First-principles data

Within r2SCAN, Y$_{2}$Pd$_{4}$InGa$_{3}$ [#115] is found to have a wavelength (dip in reflectance) of 460 nm and a reflectance (dip in reflectance) of 39 %.
Hf$_{2}$InC [#160] was studied in r2SCAN, where its elastic constant (C11) equals 292 GPa, its elastic constant (C12) equals 69.2 GPa, its elastic constant (C13) equals 61.3 GPa, its elastic constant (C33) equals 264 GPa, its elastic constant (C44) equals 81.5 GPa and its elastic constant (C14) equals -2.9 GPa.
Ca$_{4}$Al$_{5}$ [#194] was studied in r2SCAN, where its plasma frequency equals 2.74 eV, its rms Fermi velocity equals 3.85 ×10⁵ m/s, its resistivity times mean free path equals 26.7 ×10⁻¹⁶ Ω m², its lowest plasma frequency equals 2.71 eV, its highest plasma frequency equals 2.79 eV and its resistivity times mean free path along best axis equals 25.1 ×10⁻¹⁶ Ω m².
Si$_{6}$B$_{7}$P$_{7}$H$_{36}$ [#5] was studied in r2SCAN, where its calculated band gap equals 4.90 eV.
Within r2SCAN, ScZrAg [C2/m] is found to have an interband ε2 (3 eV) of 13 and an interband ε2 (5 eV) of 4.9.
Within r²SCAN+U, MnCrGeF$_{6}$ [#9] is found to have an elastic constant (C11) of 32.1 GPa, an elastic constant (C12) of 13.2 GPa, an elastic constant (C13) of 11.1 GPa, an elastic constant (C22) of 28.6 GPa, an elastic constant (C23) of 4.2 GPa and an elastic constant (C33) of 22.0 GPa.
Within r2SCAN, TaNiPt [#107] is found to have a net magnetic moment of 0.00 μB/atom.
Within r2SCAN, ordered Y$_{3}$In$_{0.5}$Al$_{0.5}$ [#123] is found to have a magnetisation of 0.17 T and a spin polarisation at Fermi level of 41 %.